Computed values

r2SCAN+U gives a neutral Ti vacancy in Magnéli phase Ti6O11 (P-1) (site 2i at 0.18 0.3 0.07, Ti-rich) (remark: Another defect let the crystal relax to a form that is 1 meV per atom lower, so the crystal is unstable at 0 K) a ΔM_tot of 2 μB. r2SCAN+rVV10 gives V_Pd⁰ in K₄PdP₂S₈ (P1̄) (Pd-rich) a ΔM_tot of 0.0 μB.